Calculated properties

Formula	Symmetry	Theory	Result
tetragonal BiGa	I4/m	DFT (PBEsol)	unit cell volume (16 atoms) 404.6 Å³
tetragonal BiIn₂P	P4̄m2	DFT (r2SCAN)	unit cell volume (4 atoms) 126.5 Å³